Calculated properties

With r²SCAN, we obtain for B19 ZrPd a ħω_p (intraband, unscreened) of 5.32 eV, a smallest eigenvalue of the unscreened plasma frequency tensor of 4.69 eV, a lowest-energy plasmon of 12.23 eV, a −ε′/ε″ (633 nm) of 0.52, a solar energy absorption of an opaque layer of 39 % and a luminous transmittance of a 10 nm thick film of 38 %.

Calculations on a Cu(111) coating on In2O3(110) (bixbyite structure) with r²SCAN+rVV10 (remark: this method failed a lab check: a work of adhesion's change between two substrates) yield an interfacial cleavage energy of 1.53 J/m2, an adhesion energy Wad (capped at twice the metal's surface energy) of 1.53 J/m2 and a Young contact angle θY of 99.9 degrees.